First-principles data

SrIn2Se2S2 (Cccm), electrons by r2SCAN+SOC -> Seebeck coefficient α for a doping density of 1e+18/cm³ at 300 K -398 μV K⁻¹, Seebeck coefficient α for a doping density of 1e+19/cm³ at 300 K -231 μV K⁻¹, Seebeck coefficient α for a doping density of 1e+20/cm³ at 300 K -129 μV K⁻¹
Rb2Cu2OSe (#38) by MACE-MPA-0 (machine-learned potential) -> lowest zone-center optical phonon frequency (negative if imaginary) -39.58 1/cm
wurtzite GaAs (#186), n-type carriers by r2SCAN+SOC -> Seebeck coefficient α for a doping density of 1e+18/cm³ at 900 K -477 μV K⁻¹, Seebeck coefficient α for a doping density of 1e+19/cm³ at 900 K -307 μV K⁻¹, Seebeck coefficient α for a doping density of 1e+20/cm³ at 900 K -197 μV K⁻¹
InRhBr6 (#5), atomically thin sheet, 2L by vdW-DF-cx -> CBM depth below vacuum 4.79 eV
Ru4NiSi5 (#12) by GGA-PBEsol -> computed Eg 0.00 eV
Ag4SbS5 (#87) by r²SCAN -> Im ε_inter at ħω = 0.5 eV 51, Im ε_inter at ħω = 0.75 eV 53, Im ε_inter at ħω = 1 eV 20, Im ε_inter at ħω = 1.25 eV 6.5, Im ε_inter at ħω = 1.5 eV 5.7, Im ε_inter at ħω = 2 eV 5.5
Y5GaSe4 (#87) by r²SCAN -> Y 4d projected DOS at the Fermi level (states/eV per Y atom) 0.49, Ga 4s projected DOS at the Fermi level (states/eV per Ga atom) 0.003, Ga 4p projected DOS at the Fermi level (states/eV per Ga atom) 0.21, Se 4p projected DOS at the Fermi level (states/eV per Se atom) 0.057
Nb4Ru5Zn (#123) by r²SCAN -> spectral reflectance R(λ) at 450 nm 60 %, spectral reflectance R(λ) at 550 nm 57 %, spectral reflectance R(λ) at 633 nm 56 %, spectral reflectance R(λ) at 650 nm 56 %